Computed values

At the r2SCAN+rVV10 with HSE06 band edges level, H_{i} in tetragonal GaInCuAgTe4 (space group I-4, no. 82) shows a (+/-) level relative to the valence band maximum of 0.57 eV and a (+/-) level's depth below the conduction band minimum of 0.53 eV.

At the r2SCAN with HSE06 band edges level, O on Cl's site in Na3OCl (space group Pm-3m) shows a (0/-) level relative to the valence band maximum of 1.40 eV and a (0/-) level's depth below the conduction band minimum of 2.18 eV.

At the r2SCAN with HSE06 band edges level, Cl_{S} in monoclinic SrB2S4 (space group P21/c, no. 14) (site 4e at 0.27 0.01 0.86) (remark: further charges may be stable) shows a (+/-) level relative to the valence band maximum of 2.06 eV and a (+/-) level's depth below the conduction band minimum of 1.76 eV.

At the DD-RSH-CAM level, H_{i} in beta-BiAgSe2 shows a (+/0) level relative to the valence band maximum of 0.68 eV and a (+/0) level's depth below the conduction band minimum of 0.00 eV.

At the DD-RSH-CAM level, Li on Cd's site in chalcopyrite CdGeAs2 (space group I-42d) shows a (0/-) level relative to the valence band maximum of 0.01 eV and a (0/-) level's depth below the conduction band minimum of 0.58 eV.

According to DFT-r2SCAN, the V_{O}–Mg_{Hf} pair in o-HfO2 (space group Pca21, no. 29) (remark: the host may rearrange around Mg_Hf–v_O(+2)) has a (2+/0) level relative to the valence band maximum of 0.26 eV.

At the DFT-HSE06 level, Br vacancy in PbIBr (space group Pnma) (remark: further charges may be stable) shows a (+/-) level relative to the valence band maximum of 2.44 eV and a (+/-) level's depth below the conduction band minimum of 0.82 eV.

According to r2SCAN with HSE06 band edges, V_{Zn} in tetragonal ZnLa2BaO5 (space group I4/mcm, no. 140) (remark: further charges may be stable) has a (2+/0) level relative to the valence band maximum of 0.81 eV, a (2+/0) level's depth below the conduction band minimum of 3.84 eV, a (0/2-) level relative to the valence band maximum of 0.99 eV and a (0/2-) level's depth below the conduction band minimum of 3.67 eV.

According to DFT-HSE06, Mg on Si's site next to O on N's site in beta-Si3N4 (space group P63/m) has a (+/0) level relative to the valence band maximum of 0.03 eV, a (+/0) level's depth below the conduction band minimum of 5.75 eV, a (0/-) level relative to the valence band maximum of 0.55 eV and a (0/-) level's depth below the conduction band minimum of 5.23 eV.

At the DFT-HSE06 level, H_{i} in monoclinic SnZrF6 (space group P2/c, no. 13) (remark: further charges may be stable) shows a (+/-) level relative to the valence band maximum of 3.31 eV and a (+/-) level's depth below the conduction band minimum of 1.72 eV.

According to r2SCAN with HSE06 band edges, V_{Pt} in pyrite-type PtAs2 (remark: further charges may be stable) has a (0/-) level relative to the valence band maximum of 0.06 eV, a (0/-) level's depth below the conduction band minimum of 0.55 eV, a (-/2-) level relative to the valence band maximum of 0.24 eV, a (-/2-) level's depth below the conduction band minimum of 0.37 eV, a (2-/3-) level relative to the valence band maximum of 0.35 eV and a (2-/3-) level's depth below the conduction band minimum of 0.26 eV.

At the r2SCAN with HSE06 band edges level, O_{i} in ceria (CeO2) (space group Fm-3m, no. 225) (remark: further charges may be stable) shows a (2+/0) level relative to the valence band maximum of 1.04 eV, a (2+/0) level's depth below the conduction band minimum of 2.47 eV, a (0/2-) level relative to the valence band maximum of 2.17 eV and a (0/2-) level's depth below the conduction band minimum of 1.34 eV.

According to DFT-r2SCAN, the V_{O}–Hf_{Y} pair in bixbyite Y2O3 (remark: at or just beyond a band edge in HSE06) has a (2-/3-) level relative to the valence band maximum of 5.31 eV.

According to DFT-HSE06, Li_{i} in orthorhombic Ca2Ge (space group Pnma, no. 62) has a (+/0) level relative to the valence band maximum of 0.74 eV and a (+/0) level's depth below the conduction band minimum of 0.00 eV.

According to DD-RSH-CAM, F on O's site in corundum-type In2O3 (space group R-3c) has a (+/0) level relative to the valence band maximum of 3.69 eV and a (+/0) level's depth below the conduction band minimum of 0.02 eV.

At the r2SCAN+rVV10 with HSE06 band edges level, Mg_{Al} in tetragonal AlAgTe2 (space group I-42d, no. 122) shows a (0/-) level relative to the valence band maximum of 0.07 eV and a (0/-) level's depth below the conduction band minimum of 2.05 eV.

According to r2SCAN with HSE06 band edges, Ba vacancy in BaHf2O5 (space group C2/m) (site 2a at 0 0 0) has a (-/2-) level relative to the valence band maximum of 1.22 eV and a (-/2-) level's depth below the conduction band minimum of 3.89 eV.

At the DFT-HSE06 level, Zr_{i} in triclinic ordered Hf0.75Zr0.25O2 (space group P-1, no. 2) shows a (+/0) level relative to the valence band maximum of 4.43 eV, a (+/0) level's depth below the conduction band minimum of 1.08 eV, a (0/-) level relative to the valence band maximum of 5.19 eV, a (0/-) level's depth below the conduction band minimum of 0.32 eV, a (-/2-) level relative to the valence band maximum of 5.23 eV and a (-/2-) level's depth below the conduction band minimum of 0.28 eV.

At the DFT-HSE06 level, F_{O} in tetragonal La4Si2O7S3 (space group I41/amd, no. 141) (site 32i at 0.12 0.11 0.04) shows a (+/-) level relative to the valence band maximum of 3.09 eV and a (+/-) level's depth below the conduction band minimum of 0.65 eV.

According to DFT-HSE06, Ag_{i} in amorphous O66.67Si16.67Zr16.67 (mean over sites) (remark: this method failed its lab check; a learned potential made the glass) has a (0/-) level relative to the valence band maximum of 4.61 eV, a (0/-) level's depth below the conduction band minimum of 0.95 eV, a (+/-) level relative to the valence band maximum of 4.64 eV and a (+/-) level's depth below the conduction band minimum of 0.92 eV.

At the DFT-HSE06 level, V_{F} in monoclinic ZrF4 (space group P21/c, no. 14) (site 4e at 0.14 0.66 0.52) shows a (+/0) level relative to the valence band maximum of 7.20 eV and a (+/0) level's depth below the conduction band minimum of 0.64 eV.

According to r2SCAN with HSE06 band edges, Y_{i} in orthorhombic AgYSe2 (space group P212121, no. 19) (remark: further charges may be stable; From another starting structure this defect rearranged the whole cell, so a lower form exists, its energies are upper limits, and its levels may be wrong) has a (3+/2+) level relative to the valence band maximum of 1.40 eV, a (3+/2+) level's depth below the conduction band minimum of 0.66 eV, a (2+/+) level relative to the valence band maximum of 1.76 eV, a (2+/+) level's depth below the conduction band minimum of 0.29 eV, a (+/0) level relative to the valence band maximum of 1.82 eV and a (+/0) level's depth below the conduction band minimum of 0.23 eV.

At the DFT-HSE06 level, Sc_{Mg} in monoclinic Pt3Mg2O8 (space group C2/m, no. 12) shows a (+/0) level relative to the valence band maximum of 1.99 eV, a (+/0) level's depth below the conduction band minimum of 1.05 eV, a (0/-) level relative to the valence band maximum of 2.25 eV and a (0/-) level's depth below the conduction band minimum of 0.79 eV.

At the DFT-HSE06 level, V_{O} in tetragonal ZnSr2Si2O7 (space group P-421m, no. 113) (site 4e at 0.36 0.86 0.74) (remark: further charges may be stable) shows a (2+/0) level relative to the valence band maximum of 2.89 eV and a (2+/0) level's depth below the conduction band minimum of 2.92 eV.

According to r2SCAN with HSE06 band edges, V_{In} in triclinic ordered In0.5Ga1.5O3 (space group P-1, no. 2) has a (2-/3-) level relative to the valence band maximum of 2.76 eV and a (2-/3-) level's depth below the conduction band minimum of 1.00 eV.

At the r2SCAN+rVV10 with HSE06 band edges level, S_{Si} in monoclinic Ge2SiS4 (space group P21/c, no. 14) shows a (2+/0) level relative to the valence band maximum of 0.86 eV, a (2+/0) level's depth below the conduction band minimum of 2.18 eV, a (-/2-) level relative to the valence band maximum of 1.68 eV and a (-/2-) level's depth below the conduction band minimum of 1.36 eV.

According to r2SCAN with HSE06 band edges, Sb_{Ge} in cubic Mg2GeO4 (space group Fd-3m, no. 227) has a (+/0) level relative to the valence band maximum of 3.75 eV, a (+/0) level's depth below the conduction band minimum of 1.47 eV, a (0/-) level relative to the valence band maximum of 4.55 eV and a (0/-) level's depth below the conduction band minimum of 0.67 eV.

At the DD-RSH-CAM level, V_{O} in 4BS (Pb5O8S) (site 4e at 0.14 0.67 0.21) (remark: further charges may be stable) shows a (2+/0) level relative to the valence band maximum of 2.78 eV and a (2+/0) level's depth below the conduction band minimum of 1.48 eV.

According to r2SCAN with HSE06 band edges, Ga_{Mg} in monoclinic Ga4MgO7 (space group C2/c, no. 15) (remark: further charges may be stable) has a (+/0) level relative to the valence band maximum of 4.47 eV and a (+/0) level's depth below the conduction band minimum of 0.04 eV.

According to r2SCAN with HSE06 band edges, V_{O} in orthorhombic Al2Ba2O5 (space group Imma, no. 74) (site 4c at 0.25 0.25 0.25) (remark: further charges may be stable; The perfect crystal gains by a distortion that a defect or a carrier set off in another calculation, so it is probably unstable at 0 K, and these numbers are for the undistorted form; From another starting structure this defect rearranged the whole cell, so a lower form exists, its energies are upper limits, and its levels may be wrong) has a (2+/+) level relative to the valence band maximum of 1.90 eV, a (2+/+) level's depth below the conduction band minimum of 2.27 eV, a (+/0) level relative to the valence band maximum of 2.39 eV and a (+/0) level's depth below the conduction band minimum of 1.78 eV.

At the DFT-r2SCAN level, H_{i} in AlN shows a (+/-) level relative to the valence band maximum of 2.62 eV.

According to DFT-HSE06, Mg_{Cu} in tetragonal In2CuAgS4 (space group I-42m, no. 121) (remark: further charges may be stable) has a (+/0) level relative to the valence band maximum of 1.07 eV and a (+/0) level's depth below the conduction band minimum of 0.01 eV.